First-principles data

amorphous boron-nitrogen-hydrogen (37 at.% B, 31 at.% N and 32 at.% H, ρ = 2.618 g/cm³) was studied in r²SCAN+rVV10 (remark: a learned potential made the glass; the glass is under strong stress), where its vibrational entropy (300 K) equals 0.526 k_B per atom and its energy of zero-point motion equals 202 meV atom⁻¹.